DFT results

Crystal & Space group & Case & Functional & Remark & Result \\
\hline
Hf$_{2}$NbSi & P4/mmm, #123 & - & PBEsol & - & minimum optical phonon frequency ω$_{min}$ at the Γ point (imaginary modes negative) 102.3 cm⁻¹; e-ph resistivity at room temperature (I ∥ ab) 24.75 μΩ cm; phonon-limited resistivity along the c axis at room temperature 48.22 μΩ cm; dimensionless electron–phonon coupling λ$_{el}$-ph 0.543; electron MFP at room temperature 4.464 nm \\
Na$_{2}$ScInSe$_{4}$ & P2/m, #10 & - & r2SCAN & - & magnitude of the In quadrupole coupling constant 53.7 MHz; highest nuclear quadrupole resonance frequency of indium 8.92 MHz \\
AcW4Mo2N9 & Amm2 & - & r2SCAN & - & volumetric mass density 10.72 g cm⁻³; energy above the convex hull of competing phases -39 meV per atom; energy of cohesion 6.40 eV/atom; electronic density of states at the Fermi level N(E$_{F}$) 0.11 per eV per atom \\
La2Rh3Al5 & Ibam & - & r2SCAN & - & ρλ along the worst axis 36.3 ×10⁻¹⁶ Ω m² \\
C$_{14}$H$_{20}$CoCuN$_{4}$O$_{12}$ ($\bar{1}$11) & P$\bar{1}$, #2 & outermost layer H, subsurface H and O, from the bulk band edges & r2SCAN+rVV10 & - & surface electron affinity (EA) 3.47 eV \\
CaPtGa$_{2}$ & Cmcm, #63 & - & r2SCAN & - & abs. cross section per particle volume (small sphere in water, 400–700 nm) 20 μm²/μm³; abs. cross section per particle volume (small sphere in water, 700–1350 nm) 6.1 μm²/μm³ \\
La$_{2}$CuGaSe$_{5}$ & Cmc2$_{1}$, #36 & lanthanum-on-gallium antisite (LaGa), at the chemical potential limit most favorable to the defect & r2SCAN+rVV10 with HSE06 band edges & - & defect formation energy at the valence band maximum (q = +1) 1.18 eV; defect formation energy at the valence band maximum (q = 0) 1.21 eV \\
M′-type neodymium tantalate & - & evaluated at temperature T = 600 K & r2SCAN & - & a-axis phonon thermal conductivity κ$_{ph}$ 4.0 W/m-K; lattice contribution to the b-axis thermal conductivity 3.0 W/m-K; κ$_{ph}$ ∥ c 4.0 W/m-K \\
Hf$_{2}$N$_{2}$S & Immm, #71 & - & HSE06 & - & calculated energy band gap 3.20 eV \\
tetragonal tin monoxide & - & vacancy–hydrogen defect pair (V$_{Sn}$–H$_{i}$) & HSE06 & - & binding energy for E$_{F}$ at the VBM (positive = bound) 1.70 eV; binding energy for E$_{F}$ at midgap (positive = bound) 1.70 eV; binding energy for E$_{F}$ at the CBM (positive = bound) 1.70 eV; binding energy for neutral pair from neutral constituents (positive = bound) 2.31 eV \\
SrCaGa & Pnma & - & r2SCAN & - & Sr 4d PDOS at E$_{F}$ (states/eV/Sr atom) 0.43; Ca 3d PDOS at E$_{F}$ (states/eV/Ca atom) 0.39; Ga 4s PDOS at E$_{F}$ (states/eV/Ga atom) 0.008; Ga 4p PDOS at E$_{F}$ (states/eV/Ga atom) 1.07 \\
Rh$_{5}$CuZn$_{6}$ & Immm, #71 & - & r2SCAN & - & 4d orbital population per Rh atom (occupied states) 8.8; occupied Rh 4d band center relative to the Fermi level -2.01 eV; 3d orbital population per Cu atom (occupied states) 9.8; occupied Cu 3d band center relative to the Fermi level -2.87 eV; 3d orbital population per Zn atom (occupied states) 10; occupied Zn 3d band center relative to the Fermi level -6.88 eV \\
Pa$_{6}$NpN$_{12}$ & R$\bar{3}$, #148 & - & r2SCAN shifted to the HSE06 gap & - & long-wavelength refractive index 2.93; ion-clamped dielectric constant 8.59; n(589 nm) 3.16; long-wavelength birefringence 0.065; birefringence (λ = 589 nm) 0.084; constringence 9.9 \\
ordered Cd$_{0.25}$Zn$_{0.75}$Se & P$\bar{4}$m2, #115 & fluorine replacing selenium (FSe), 2g position, fractional coordinates 0, 0.5, 0.14, growth environment where the defect forms most readily & r2SCAN+rVV10 with HSE06 band edges & further charges may be stable & defect formation energy at the valence band maximum (q = +1) 0.10 eV; defect formation energy at the valence band maximum (q = 0) 1.52 eV; defect formation energy at the valence band maximum (q = -1) 2.79 eV \\
Sr2Rh5Ge4 & Fmmm & - & r2SCAN & - & Bader partial charge averaged over Sr sites 1.43 e; Bader partial charge averaged over Rh sites -0.67 e; Bader partial charge averaged over Ge sites 0.12 e \\
BSi$_{2}$P & I$\bar{4}$2d, #122 & 8 GPa & M06-SX & - & calculated energy band gap 0.78 eV \\
Hf4SiC2Sb & P-6m2 & - & r2SCAN & - & plasma energy 4.90 eV; root-mean-square Fermi velocity 5.95 ×10⁵ m/s; ρ·λ 12.6 ×10⁻¹⁶ Ω m²; minimum unscreened plasma frequency 3.55 eV; ħω_p (max) 5.45 eV; ρλ product along the best axis 10.6 ×10⁻¹⁶ Ω m² \\
In3P2As & P-3m1 & - & MS-B86bl & - & N(E) within ~0.2 eV of E$_{F}$ 0.455 states/eV per atom \\
K2Na2ThSe4 & C2/m & - & r2SCAN+rVV10 shifted to the HSE06 gap & - & direct-transition absorption onset at α = 1 × 10⁴ cm⁻¹ 3.17 eV; calculated absorption onset energy minus bandgap 0.17 eV; direct-transition absorption onset at α = 10 × 10⁴ cm⁻¹ 3.70 eV; α$_{direct}$ at λ = 589 nm 0.00 per μm; ideal solar cell efficiency η (thickness L = 0.5 μm, direct absorption) 2.8 % \\
MnCoNi$_{14}$ & Amm2, #38 & - & r2SCAN & - & ρλ along the worst axis 11.0 ×10⁻¹⁶ Ω m²; spin polarization P of the electric current 65 % \\
CuFeSe2 & P-42m & - & r2SCAN & - & Néel temperature 796 K; magnetic ordering temperature in the mean-field approximation 1230 K; Curie–Weiss temperature -1080 K; spin-wave bandwidth 162 meV; maximum spin wave speed c$_{max}$ 67 km s⁻¹; magnon velocity (minimum) 34 km s⁻¹ \\
C12H12O4 & C2/m & - & r2SCAN+rVV10 & - & electron effective mass along [010] 3.5 m_0; [101]-direction electron mass 4.8 m_0; electron mass 21° off the c-axis 9.2 m_0 \\
CuCrO$_{4}$ (copper(II) chromate) & Imma, #74 & - & r2SCAN+U+rVV10 & - & formation energy from the elements -1.30 eV/atom \\
ThOTe (thorium oxytelluride) & P4/nmm, #129 & evaluated at temperature T = 300 K & r2SCAN+rVV10 & - & upper cut-off frequency enclosing 50% of the integrated spectral thermal conductivity κ(ω) for 100 nm grains 84 cm⁻¹; upper cut-off frequency enclosing 90% of the integrated spectral thermal conductivity κ(ω) for 100 nm grains 290 cm⁻¹ \\
Pd$_{8}$Zn$_{2}$P & P4/mmm, #123 & - & r2SCAN & - & 4d orbital population per Pd atom (occupied states) 9.4; occupied Pd 4d band center relative to the Fermi level -2.70 eV; 3d orbital population per Zn atom (occupied states) 10; occupied Zn 3d band center relative to the Fermi level -6.88 eV; 3p orbital population per P atom (occupied states) 3.4; occupied P 3p band center relative to the Fermi level -5.30 eV \\
K$_{3}$YBi$_{2}$Se$_{6}$ & C2/m, #12 & - & r2SCAN+rVV10 & - & energy above the convex hull 0.0 meV per atom; energy of cohesion 3.67 eV/atom; volumetric mass density 5.15 g cm⁻³; energy of formation including the spin-orbit interaction -1.253 eV/atom \\
B2NP & P-4m2 & - & PET-OMat-S (machine-learned potential) & - & formation energy from the elements -0.32 eV/atom \\
La3Pd6Ag2 & Im-3m & - & r2SCAN & - & reflectance (λ = 450 nm) 48 %; reflectance (λ = 550 nm) 51 %; reflectance (λ = 633 nm) 57 %; reflectance (λ = 650 nm) 57 % \\
non-crystalline Zr$_{2}$Al$_{2}$O$_{7}$ & - & interstitial carbon atom (C$_{i}$), avg. over sites & HSE06 & this method missed its lab check; a learned potential made the glass & vertical transition level (0 → +1) relative to the valence band maximum 1.77 eV; E$_{C}$ − E$_{t}$, vertical transition 0 → +1 3.50 eV; vertical transition level (-1 → 0) relative to the valence band maximum 1.90 eV; E$_{C}$ − E$_{t}$, vertical transition -1 → 0 3.37 eV; vertical transition level (-1 → -2) relative to the valence band maximum 4.89 eV; E$_{C}$ − E$_{t}$, vertical transition -1 → -2 0.38 eV \\
CsSmSiS$_{4}$ & P2$_{1}$2$_{1}$2$_{1}$, #19 & phosphorus replacing silicon (PSi), at the chemical potential limit most favorable to the defect & r2SCAN+rVV10 with HSE06 band edges & - & formation energy (E$_{F}$ = E$_{g}$/2) 0.25 eV \\
TiRhIr$_{2}$Al$_{4}$ & R$\bar{3}$m, #166 & - & r2SCAN & - & ρλ along the worst axis 21.6 ×10⁻¹⁶ Ω m² \\
V$_{2}$Te & P4/nmm, #129 & - & r2SCAN+rVV10 & - & cell volume per atom 18.3 A^3/atom \\